a photovoltaic cell's simulation (drift-diffusion, with HSE06's gap and AMSET on r²SCAN's bands) predicts that BiIIn2Se4 (space group Pnma) has a monochromatic cell efficiency η at 638 nm of 37.8 %, a FF under 638 nm laser irradiation of 71 %, a short-circuit current per unit incident power under 638 nm laser illumination of 435 mA/W and a V_oc under 638 nm laser irradiation of 1.22 V.